Crystal, Symmetry, Functional, Result
orthorhombic P2O5(100) on a tetragonal Cu2CdSiTe4(110) substrate, -, r2SCAN+rVV10 with HSE06 band edges, band offset VBM(P2O5) − VBM(Cu2CdSiTe4) -6.02 eV; band offset CBM(P2O5) − CBM(Cu2CdSiTe4) 0.45 eV
C16H14OS, Pc, r2SCAN+rVV10, rate of change of the band gap with pressure -97.3 meV/GPa; calculated bandgap volume deformation potential α_V 1.11 eV; calculated hydrostatic deformation potential of the lowest direct gap (dE/d ln V) 0.74 eV; inverse volume compressibility 11.4 GPa
Ni1 Pt1, R-3m, r2SCAN, C11 389 GPa; C13 133 GPa; C33 370 GPa; C44 93.0 GPa; C14 -31.7 GPa
Ag1 Pt6 Zn1, P4/mmm, r2SCAN, volume-specific absorption cross-section σ_abs/V of a small sphere in H₂O (400–700 nm) 15 μm²/μm³; volume-specific absorption cross-section σ_abs/V of a small sphere in H₂O (700–1350 nm) 2.8 μm²/μm³
Ag2 In2 S3 Se1, C2, r2SCAN, volume 25 Å³ per atom
C18H16CuNa2O16, P-1, r2SCAN+rVV10, E above hull 125 meV/atom; cohesive energy 5.09 eV/atom; volumetric mass density 2.03 g cm⁻³
In2 Na2 Se1 Te3, C2, r2SCAN+rVV10, m_e* (DOS) 0.23 mₑ; effective density of states in the conduction band at 300 K 2.7e+18 cm^-3; energy offset of the second conduction band from the first 0.96 eV; m_h 0.66 mₑ; m_h* (DOS) 0.72 mₑ; effective density of states in the valence band at 300 K 1.5e+19 cm^-3
RbAtF2, R-3m, r2SCAN, electron effective mass m* 0.86 mₑ